Cs3NdAc2Se6 (C2/m) by r²SCAN+rVV10 -> ΔHf -2.07 eV per atom
AlN (P42/mnm) by DFT (r2SCAN) -> phonon contribution to the Helmholtz free energy (T = 50 K) 99 meV per atom, phonon contribution to the Helmholtz free energy (T = 100 K) 98 meV per atom, phonon contribution to the Helmholtz free energy (T = 200 K) 95 meV per atom, phonon contribution to the Helmholtz free energy (T = 298 K) 87 meV per atom, phonon contribution to the Helmholtz free energy (T = 600 K) 34 meV per atom, phonon contribution to the Helmholtz free energy (T = 1000 K) -88 meV per atom
cubic ZnIn2S4 (Fd-3m) by DFT (r2SCAN) -> αe 0.555, polaron binding energy for electrons 22 meV, polaron effective mass m*p (electron) 0.17 m₀, effective LO phonon energy ħω_LO 39 meV
spinel Ge3N4, (100)-oriented surface, a half-occupied layer of Ge termination above Ge2N4, from the bulk band edges by hybrid DFT (HSE06) -> surface electron affinity (EA) 3.45 eV
C9H7CrNO3 (P-1) by r²SCAN+rVV10 -> nearest-neighbour bond length d(N–H) 1.01 Å, nearest-neighbour bond length d(H–C) 1.08 Å, nearest-neighbour bond length d(C–O) 1.16 Å, nearest-neighbour bond length d(N–C) 1.35 Å, nearest-neighbour bond length d(Cr–C) 1.79 Å
C5H4N2O5Pb (P21/c), (10-1) surface, ending in H (out of CHN) over half a plane of Pb2H2O2, CN (out of CHN) and H2O2, from the bulk band edges by r²SCAN+rVV10 -> surface IP 6.08 eV
Ni9AlSn2 (I4/mmm), I4/mmm ordering, 67% unlike pairs by GAM (remark: doubtful: it includes the strain energy of another functional's geometry) -> ΔHf -0.33 eV per atom
Mg2Au6Ga (P42/mnm) by DFT (r2SCAN) -> ε2^inter(3 eV) 6.2, ε2^inter(5 eV) 4.5
K2NaNiF6 (I4/mmm), (110)-oriented surface, F termination above 2 K, from the bulk band edges by r²SCAN+U -> surface IP 6.29 eV
AgZn3GaS5 (P1), hydrogen in an interstitial position by hybrid DFT (HSE06) -> (+/-) transition level above the valence band 1.89 eV, (+/-) transition level below the conduction band 0.97 eV
BiSb2S5 (C2) by r²SCAN+rVV10 -> calculated minimum direct energy gap 1.38 eV
SrSnSe2 (P4/mmm) by r²SCAN+rVV10 -> principal EFG component Vzz at the Sr site 0.35 ×10²¹ V/m², ηQ(Sr) 0.00, unsigned quadrupole coupling constant (QCC) of Sr 2.54 MHz, highest NQR transition frequency for Sr 0.424 MHz, principal EFG component Vzz at the Sn site -0.14 ×10²¹ V/m², ηQ(Sn) 0.00
Sm6NpO12 (R-3) by DFT (r2SCAN) (remark: without scattering by spins) -> lattice contribution to the thermal conductivity along a at 300 K (Boltzmann transport, r2SCAN functional) 4.48 W/(m K), lattice thermal conductivity along the b axis at 300 K (BTE, r2SCAN) 4.48 W/(m K), κph ∥ c (300 K, BTE, r2SCAN) 5.56 W/(m K), mean κ_lat at 300 K with no phonon–isotope scattering (r2SCAN phonon BTE) 4.88 W/(m K), max. principal κL (300 K, BTE, r2SCAN) 5.56 W/(m K)
Cr2Se2ICl (Pmm2) by r²SCAN+rVV10 shifted to the HSE06 gap -> long-wavelength index of refraction 3.08, ε∞ 9.47, real part of the complex refractive index at 589 nm 2.82, long-wavelength refractive-index anisotropy 1.079, birefringence Δn at 589 nm 1.038, optical absorption edge at 1 μm⁻¹ (direct transitions only) 0.99 eV
LiSr2InGe2 (Pnma) by DFT (r2SCAN) -> calculated energy band gap 0.00 eV
Nb4ZnGeC2 (P-6m2) by DFT (r2SCAN) -> intraband plasma frequency 2.79 eV, square root of the mean-square Fermi velocity 3.00 ×10⁵ m/s, product of electrical resistivity ρ and carrier mean free path λ 21.6 ×10⁻¹⁶ Ω m², smallest intraband plasma frequency 2.30 eV, plasma frequency along the direction where it is highest 3.01 eV, ρλ product along the best axis 19.6 ×10⁻¹⁶ Ω m²